Simulation summary

WO$_2$Br$_2$ (tungsten dibromide dioxide) (P4/mmm) by PET-MAD-S 1.6 (machine-learned potential) => unit cell volume (Z = 1) 125.8 Å³
Ca1 Rb2 S4 Zn2 (C2/m) by r²SCAN => unit cell volume 451.8 Å³, number of formula units Z 2, volume per atom 25.10 Å³
Fe2Au3Ni3 (P-4m2) by vdW-DF-cx => unit cell volume 107.1 Å³, number of atoms in the cell 8
NbTiGe (I4/mmm) by vdW-DF-cx => unit cell volume 192.5 Å³, number of formula units Z 4
HfZrTa2V4Ge4 (I4mm) by GGA-PBEsol => unit cell volume 372.6 Å³, number of atoms in the cell 24
C$_3$H$_3$N$_7$S$_3$ (P$\bar{1}$) by rVV10 => unit cell volume (32 atoms) 429.9 Å³
Ge1 In2 O7 Si1 (Cm) by MACE-MPA-0+D3(BJ) (machine-learned potential) => unit cell volume (Z = 2) 279.6 Å³
Ti4Mg3 (I4/mmm) by GGA-PBEsol => unit cell volume (Z = 2) 261.9 Å³
Ag1 F8 Li1 V2 (Cmcm) by PBE+U => unit cell volume (48 atoms) 549.1 Å³
Ca1 I6 Rh1 Tl1 (P312) by PET-MAD-S 1.6 (machine-learned potential) => unit cell volume 372.4 Å³, number of formula units Z 1, volume per atom 41.38 Å³
Nb1 Si1 (Pnma) by r²SCAN => unit cell volume 122.9 Å³, number of formula units Z 4
Hf2ZrVN4 (P-6m2) by PET-MAD-S 1.6 (machine-learned potential) => unit cell volume 87.01 Å³, number of atoms in the cell 8
Hf2 N1 Zn1 (R$\bar{3}$m) by PET-OMat-S (machine-learned potential) => unit cell volume (hexagonal axes, 12 atoms) 187.6 Å³
As2 Ca1 Mn1 Ni1 (I$\bar{4}$m2) by r²SCAN => unit cell volume 180.8 Å³, number of atoms in the cell 10, volume per atom 18.08 Å³
C40 niobium disilicide (P6$_2$22) by r²SCAN => unit cell volume 131.0 Å³, number of atoms in the cell 9, volume per atom 14.56 Å³
6R-PbI2 (R-3m) by r2SCAN+rVV10 => unit cell volume (hexagonal axes) 383.5 Å³, number of atoms in the cell 9, volume per atom 42.61 Å³
La3Pt2NiIn3 (P-62m) by r²SCAN => unit cell volume (9 atoms) 211.1 Å³
Zn$_2$SnO$_4$ (zinc orthostannate) (Pbam) by r²SCAN => unit cell volume 161.6 Å³, number of formula units Z 2, volume per atom 11.54 Å³
CuPd3Au2Sn8 (Pm) by GGA-PBEsol => unit cell volume (14 atoms) 299.4 Å³
Ni3Sn2P2 (R-3m) by GGA-PBEsol => unit cell volume (hexagonal axes) 317.9 Å³, number of formula units Z 3, volume per atom 15.14 Å³
pyrochlore Lu$_2$Zr$_2$O$_7$ (Fd$\bar{3}$m) by HSE => unit cell volume (Z = 8) 1124 Å³
Cd5S4Se (I-4) by PET-OMAD-S (machine-learned potential) => unit cell volume 507.5 Å³, number of formula units Z 2, volume per atom 25.37 Å³
CsLa2Cl5 (I4/mcm) by HSE06+D3 => unit cell volume 903.0 Å³, number of formula units Z 4
Ge1 O5 Sn3 (P2$_1$) by r²SCAN => unit cell volume (18 atoms) 296.8 Å³